According to DFT-r2SCAN, Pd4Au5Bi (C2/m) has an average partial charge on palladium by Bader partitioning of -0.04 e, an average partial charge on gold by Bader partitioning of -0.12 e and an average partial charge on bismuth by Bader partitioning of 0.77 e. According to r2SCAN+rVV10, Ca11AlBi9 (Iba2) has an electric field gradient (EFG) Vzz at aluminum nuclei of 1.20 ×10²¹ V/m², a (Vxx − Vyy)/Vzz at the Al site of 0.98, a magnitude of e²qQ/h at the Al site of 4.27 MHz and a highest NQR transition frequency for Al of 1.13 MHz. According to DFT-r2SCAN, CaLaMgAg (P4mm) has a relative change in magnetic moment per unit volumetric strain, (dM/M)/(dV/V) of 0.55 and a bulk modulus of elasticity of 35.9 GPa. According to r2SCAN+rVV10, Ba₂ScUS₆ (P2₁/c) has an E_form of -2.19 eV atom⁻¹. At the r2SCAN+rVV10 level, CsErZnSe₃ (Cmcm) shows a m*h,a of 0.26 m0, a hole eff. mass (c direction) of 1.9 m0 and a mh* along b of 4.6 m0. At the r2SCAN + SOC level, conduction-band electrons in Ca₂MgWN₄ (Pmn2₁) shows a thermopower S with 1e+18 carriers/cm³ at 600 K of -692 μV/K, a thermopower S with 1e+19 carriers/cm³ at 600 K of -494 μV/K, a thermopower S with 1e+20 carriers/cm³ at 600 K of -299 μV/K and a thermopower S with 1e+21 carriers/cm³ at 600 K of -121 μV/K. According to r2SCAN shifted to the HSE06 gap + SOC, Ca₂AuP (Fm3̄m) has a long-wavelength refractive index of 5.72, an ε∞ of 32.7, an index of refraction at 589 nm of 3.22, a photon energy hν at the 1 per micron onset of direct absorption of 0.29 eV, a calculated absorption edge offset above Eg of 0.10 eV and a photon energy hν at the 10 per micron onset of direct absorption of 0.81 eV. At the r2SCAN + SOC level, SrAg₂F₈ (I422) shows an intrinsic thermopower at 900 K of 451 μV/K. At the HSE06 + SOC level, hole-type charge carriers in Ca₂MgTeO₆ (P2₁/c) shows a thermopower S with 1e+18 carriers/cm³ at 600 K of 832 μV/K, a thermopower S with 1e+19 carriers/cm³ at 600 K of 634 μV/K, a thermopower S with 1e+20 carriers/cm³ at 600 K of 436 μV/K and a thermopower S with 1e+21 carriers/cm³ at 600 K of 240 μV/K. According to DFT-r2SCAN, Ca₂LaIn₉ (P4/mmm) has a spectral extent of optical hyperbolicity of 0.00 eV and an average interband dielectric loss factor ε″ over the 800–2500 nm band of 58. According to HSE06 + SOC, electrons in wolframite-type GaTaO4 (P2/c) has a peak thermoelectric power factor per relaxation time at 300 K of 14 ×10¹⁰ W/(m K² s), a peak thermoelectric power factor per relaxation time at 600 K of 37 ×10¹⁰ W/(m K² s) and a peak thermoelectric power factor per relaxation time at 900 K of 57 ×10¹⁰ W/(m K² s). At the HSE06+D3(BJ) level, C12H11Cl3CoN6 (P-1) shows a calculated band-gap energy of 3.71 eV.